According to r²SCAN, CoRu3Ir12 [P4/mmm] has an electrons per atom (filled shells, Co 3d) of 7.6, a band centre from the Fermi level (filled shells, Co 3d) of -2.76 eV, an electrons per atom (filled shells, Ru 4d) of 7.2, a band centre from the Fermi level (filled shells, Ru 4d) of -3.40 eV, an electrons per atom (filled shells, Ir 5d) of 7.8 and a band centre from the Fermi level (filled shells, Ir 5d) of -3.91 eV.

According to r²SCAN, tetragonal BaIrPdGa2 [No. 129] has an electrons per atom (filled shells, Ga 4s) of 1.3, a band centre from the Fermi level (filled shells, Ga 4s) of -6.54 eV, an electrons per atom (filled shells, Ga 4p) of 2.1 and a band centre from the Fermi level (filled shells, Ga 4p) of -3.10 eV.

According to r²SCAN, KNbS6 [Cc] has an electrons per atom (filled shells, K 3p) of 6.0, a band centre from the valence band top (filled shells, K 3p) of -13.38 eV, an electrons per atom (filled shells, Nb 4d) of 3.9, an electrons per atom (filled shells, S 3p) of 4.3 and a band centre from the valence band top (filled shells, S 3p) of -3.32 eV.

According to r²SCAN, orthorhombic ZrFeNi [No. 74] has an electrons per atom (filled shells, Zr 4d) of 3.2, a band centre from the Fermi level (filled shells, Zr 4d) of -2.38 eV, an electrons per atom (filled shells, Fe 3d) of 6.7, a band centre from the Fermi level (filled shells, Fe 3d) of -2.76 eV, an electrons per atom (filled shells, Ni 3d) of 8.8 and a band centre from the Fermi level (filled shells, Ni 3d) of -2.45 eV.

According to r²SCAN, Ce3Rh3Si2 [Pnma] has an electrons per atom (filled shells, Ce 5d) of 2.2, a band centre from the Fermi level (filled shells, Ce 5d) of -2.38 eV, an electrons per atom (filled shells, Ce 4f) of 1.1, a band centre from the Fermi level (filled shells, Ce 4f) of -0.47 eV, an electrons per atom (filled shells, Rh 4d) of 8.3 and a band centre from the Fermi level (filled shells, Rh 4d) of -2.79 eV.

At the r2SCAN+rVV10 level, C11H14ClNO2 [P21] shows an electrons per atom (filled shells, N 2p) of 3.6, a band centre from the valence band top (filled shells, N 2p) of -4.71 eV, an electrons per atom (filled shells, Cl 3p) of 5.1 and a band centre from the valence band top (filled shells, Cl 3p) of -2.93 eV.

According to r2SCAN+U, LiTl4Ni4O12 [P1] has an electrons per atom (filled shells, O 2p) of 5.0 and a band centre from the valence band top (filled shells, O 2p) of -2.83 eV.

According to r²SCAN, monoclinic YRh3As2 [No. 12] has an electrons per atom (filled shells, As 4p) of 3.5 and a band centre from the Fermi level (filled shells, As 4p) of -4.84 eV.

According to r²SCAN, Ba2SrWO6 [Pn-3] has an electrons per atom (filled shells, Ba 5p) of 5.9, a band centre from the valence band top (filled shells, Ba 5p) of -10.93 eV, an electrons per atom (filled shells, W 5d) of 3.0, a band centre from the valence band top (filled shells, W 5d) of -3.74 eV, an electrons per atom (filled shells, O 2p) of 5.1 and a band centre from the valence band top (filled shells, O 2p) of -1.69 eV.

At the r2SCAN+rVV10 level, monoclinic Na3NpPu2Se6 [No. 12] shows an electrons per atom (filled shells, Np 6d) of 1.9, an electrons per atom (filled shells, Np 5f) of 4.2, a band centre from the valence band top (filled shells, Np 5f) of -0.62 eV, an electrons per atom (filled shells, Pu 6d) of 2.0, an electrons per atom (filled shells, Pu 5f) of 5.3 and a band centre from the valence band top (filled shells, Pu 5f) of -1.01 eV.

At the r²SCAN level, orthorhombic Sc4SiCSb [No. 63] shows an electrons per atom (filled shells, Sc 3d) of 1.8, a band centre from the Fermi level (filled shells, Sc 3d) of -2.68 eV, an electrons per atom (filled shells, Si 3p) of 3.5, a band centre from the Fermi level (filled shells, Si 3p) of -2.29 eV, an electrons per atom (filled shells, C 2p) of 3.5 and a band centre from the Fermi level (filled shells, C 2p) of -3.17 eV.

According to r²SCAN, monoclinic EuAgP4O12 [No. 14] has an electrons per atom (filled shells, Ag 4d) of 9.9, a band centre from the valence band top (filled shells, Ag 4d) of -0.92 eV, an electrons per atom (filled shells, Eu 5d) of 1.1, a band centre from the valence band top (filled shells, Eu 5d) of -4.58 eV, an electrons per atom (filled shells, Eu 4f) of 6.2 and a band centre from the valence band top (filled shells, Eu 4f) of -1.26 eV.

At the r2SCAN+rVV10 level, rhombohedral K4ScPa3Te8 [No. 166] shows an electrons per atom (filled shells, K 3p) of 6.0, a band centre from the valence band top (filled shells, K 3p) of -15.27 eV, an electrons per atom (filled shells, Sc 3d) of 1.7, a band centre from the valence band top (filled shells, Sc 3d) of -3.02 eV, an electrons per atom (filled shells, Pa 6d) of 2.6 and an electrons per atom (filled shells, Pa 5f) of 1.9.

According to r²SCAN, monoclinic Cr5S8 [No. 12] has an electrons per atom (filled shells, Cr 3d) of 4.7, a band centre from the Fermi level (filled shells, Cr 3d) of -2.42 eV, an electrons per atom (filled shells, S 3p) of 4.6 and a band centre from the Fermi level (filled shells, S 3p) of -3.16 eV.

At the r2SCAN+rVV10 level, orthorhombic LiTl2NbS4 [No. 70] shows an electrons per atom (filled shells, Tl 6s) of 1.9, a band centre from the valence band top (filled shells, Tl 6s) of -3.77 eV, an electrons per atom (filled shells, Tl 6p) of 0.8, an electrons per atom (filled shells, Nb 4d) of 3.9, an electrons per atom (filled shells, S 3p) of 4.6 and a band centre from the valence band top (filled shells, S 3p) of -1.62 eV.

At the r²SCAN level, monoclinic Sr3CaIr2O9 [No. 14] shows an electrons per atom (filled shells, Ir 5d) of 6.3, a band centre from the Fermi level (filled shells, Ir 5d) of -4.68 eV, an electrons per atom (filled shells, O 2p) of 5.1 and a band centre from the Fermi level (filled shells, O 2p) of -3.62 eV.

At the r²SCAN level, monoclinic Bi2ZnPtO6 [No. 14] shows an electrons per atom (filled shells, Bi 6s) of 1.8, a band centre from the valence band top (filled shells, Bi 6s) of -8.86 eV, an electrons per atom (filled shells, Bi 6p) of 1.3, a band centre from the valence band top (filled shells, Bi 6p) of -4.17 eV, an electrons per atom (filled shells, Zn 3d) of 9.9 and a band centre from the valence band top (filled shells, Zn 3d) of -5.59 eV.

According to r²SCAN, monoclinic VMo4Al [No. 12] has an electrons per atom (filled shells, V 3d) of 3.8, a band centre from the Fermi level (filled shells, V 3d) of -1.74 eV, an electrons per atom (filled shells, Mo 4d) of 5.3, a band centre from the Fermi level (filled shells, Mo 4d) of -2.30 eV, an electrons per atom (filled shells, Al 3p) of 2.2 and a band centre from the Fermi level (filled shells, Al 3p) of -3.00 eV.

According to r²SCAN, triclinic CaPdO(AsO4) [No. 2] has an electrons per atom (filled shells, O 2p) of 5.0 and a band centre from the valence band top (filled shells, O 2p) of -3.84 eV.

According to r²SCAN, orthorhombic W2MoCoB3 [No. 63] has an electrons per atom (filled shells, B 2p) of 2.6 and a band centre from the Fermi level (filled shells, B 2p) of -5.32 eV.

At the r²SCAN level, orthorhombic La2NpS5 [No. 62] shows an electrons per atom (filled shells, S 3p) of 4.6 and a band centre from the valence band top (filled shells, S 3p) of -2.16 eV.

At the r²SCAN level, tetragonal Ca2Pt3InSi4 [No. 115] shows an electrons per atom (filled shells, Pt 5d) of 9.0, a band centre from the Fermi level (filled shells, Pt 5d) of -4.25 eV, an electrons per atom (filled shells, In 5s) of 1.0, a band centre from the Fermi level (filled shells, In 5s) of -7.12 eV, an electrons per atom (filled shells, In 5p) of 2.3 and a band centre from the Fermi level (filled shells, In 5p) of -4.54 eV.

According to r²SCAN, hexagonal Mg2Be3(PO4)3(OH)·6H2O [No. 173] has an electrons per atom (filled shells, H 1s) of 0.4, a band centre from the valence band top (filled shells, H 1s) of -6.58 eV, an electrons per atom (filled shells, P 3p) of 1.1, a band centre from the valence band top (filled shells, P 3p) of -4.78 eV, an electrons per atom (filled shells, O 2p) of 5.1 and a band centre from the valence band top (filled shells, O 2p) of -2.91 eV.

According to r²SCAN, trigonal Mg7Zr2 [No. 162] has an electrons per atom (filled shells, Zr 4d) of 3.6 and a band centre from the Fermi level (filled shells, Zr 4d) of -1.18 eV.

According to r²SCAN, NiRh2Sn6 [P21/c] has an electrons per atom (filled shells, Sn 5p) of 2.5 and a band centre from the Fermi level (filled shells, Sn 5p) of -3.55 eV.

According to r²SCAN, monoclinic dicesium lithium chromicyanide [No. 14] has an electrons per atom (filled shells, Cs 5p) of 6.0, a band centre from the valence band top (filled shells, Cs 5p) of -6.58 eV, an electrons per atom (filled shells, Cr 3d) of 4.6, a band centre from the valence band top (filled shells, Cr 3d) of -1.58 eV, an electrons per atom (filled shells, C 2p) of 2.5 and a band centre from the valence band top (filled shells, C 2p) of -2.62 eV.

According to r²SCAN, tetragonal Cr2Pt9In [No. 123] has an electrons per atom (filled shells, In 5p) of 2.1 and a band centre from the Fermi level (filled shells, In 5p) of -4.83 eV.

According to r2SCAN+rVV10, orthorhombic CsCuAm2S4 [No. 63] has an electrons per atom (filled shells, Cs 5p) of 5.9, a band centre from the Fermi level (filled shells, Cs 5p) of -8.30 eV, an electrons per atom (filled shells, Cu 3d) of 9.6, a band centre from the Fermi level (filled shells, Cu 3d) of -2.45 eV, an electrons per atom (filled shells, Am 6d) of 2.0 and an electrons per atom (filled shells, Am 5f) of 6.5.

According to r²SCAN, tetragonal ZrFePt2 [No. 139] has an electrons per atom (filled shells, Zr 4d) of 3.1, a band centre from the Fermi level (filled shells, Zr 4d) of -3.13 eV, an electrons per atom (filled shells, Fe 3d) of 6.6, a band centre from the Fermi level (filled shells, Fe 3d) of -2.88 eV, an electrons per atom (filled shells, Pt 5d) of 8.9 and a band centre from the Fermi level (filled shells, Pt 5d) of -3.92 eV.

At the r²SCAN level, tetragonal Sr2AlO4 [No. 139] shows an electrons per atom (filled shells, Al 3p) of 0.6, a band centre from the Fermi level (filled shells, Al 3p) of -3.52 eV, an electrons per atom (filled shells, O 2p) of 5.2 and a band centre from the Fermi level (filled shells, O 2p) of -1.82 eV.

At the r²SCAN level, triclinic Na3MnTi2Se6 [No. 2] shows an electrons per atom (filled shells, Mn 3d) of 5.3, a band centre from the valence band top (filled shells, Mn 3d) of -3.26 eV, an electrons per atom (filled shells, Ti 3d) of 2.6, a band centre from the valence band top (filled shells, Ti 3d) of -2.68 eV, an electrons per atom (filled shells, Se 4p) of 4.9 and a band centre from the valence band top (filled shells, Se 4p) of -3.05 eV.

According to r²SCAN, orthorhombic Ti3GaAl2 [No. 65] has an electrons per atom (filled shells, Ti 3d) of 3.0, a band centre from the Fermi level (filled shells, Ti 3d) of -1.40 eV, an electrons per atom (filled shells, Ga 4s) of 1.1, a band centre from the Fermi level (filled shells, Ga 4s) of -6.92 eV, an electrons per atom (filled shells, Ga 4p) of 2.5 and a band centre from the Fermi level (filled shells, Ga 4p) of -3.11 eV.